Sr2Ir3PtSn4 (P-4m2) / r²SCAN / N(E_F) including spin-orbit coupling 0.68 per eV per atom
TaCuSi (Pnma) / r²SCAN / N(E_F) including spin-orbit coupling 0.08 per eV per atom / cohesive energy with SOC 5.77 eV/atom
SrBi2Sb (P4/mmm) / r2SCAN+rVV10 / N(E_F) including spin-orbit coupling 0.48 per eV per atom
YbInI4 (P2/m) / r2SCAN+rVV10 / N(E_F) including spin-orbit coupling 1.41 per eV per atom